Computed values

We ran r²SCAN with spin–orbit coupling on ThCr2Si2 in I4/mmm, #139 and found that its E_MCA is 0.35 meV per magnetic atom.